With hybrid DFT (HSE06), we obtain for LuBiO3 (R-3) a calculated band gap of 3.9 eV. With r2SCAN+U+rVV10 shifted to the HSE06 gap, we obtain for C2H10CrN2O4 (P212121) an onset of direct absorption at 1 per μm of 4.77 eV, a calculated onset above band gap of 0.01 eV, an onset of direct absorption at 10 per μm of 4.78 eV, a direct absorption at 589 nm of 0.00 per μm and an efficiency of an ideal solar cell 0.5 μm thick by direct absorption of 0.0 %. Calculations on CaY3Co (C2/m) with DFT (r2SCAN) yield an electrons per atom (filled shells, Y 4d) of 2.1, a band centre from the Fermi level (filled shells, Y 4d) of -1.23 eV, an electrons per atom (filled shells, Co 3d) of 7.9 and a band centre from the Fermi level (filled shells, Co 3d) of -1.90 eV. Calculations on SrMg (111) on Cr3C (010) with r2SCAN+rVV10 yield a work of separation of 2.59 J/m², a shortest distance across of 2.55 Å and a contact potential of -1.72 eV. Calculations on ScHf2P3 (Pnma) with DFT (r2SCAN) yield a states at Fermi level with spin-orbit coupling of 0.36 per eV per atom and a cohesive energy with spin-orbit coupling of 5.87 eV/atom. Calculations on La2Rh4AlGe3 (P-4m2) with DFT (r2SCAN) yield an interband ε2 (3 eV) of 12 and an interband ε2 (5 eV) of 7.8. With rVV10, we obtain for a 2D sheet of IrSnSe4 (C2/m) (thickness of 4 layers) a cleavage energy of 0.5 J/m². With hybrid DFT (HSE06), we obtain for BaAu2Br8 (I422) a calculated band gap of 1.7 eV. Calculations on Cs3Ga3V4O16 (P-1) with DFT (r2SCAN) yield a distance to the next valence band of 0.13 eV. With hybrid DFT (HSE06), we obtain for Hf2WAl3 (R-3m) (uniaxially strained by +3% along [0001]) a lowest optical phonon at the zone centre (negative if imaginary) of 104.2 cm⁻¹. Calculations on FePdCu2 (P4mm) (-1% uniaxial strain along [100]) with DFT-PBEsol yield a lowest optical phonon at the zone centre (negative if imaginary) of 121.3 cm⁻¹. With r2SCAN+rVV10, we obtain for LaNdH2I4 (P-6m2) a formation energy of -1.5 eV per atom.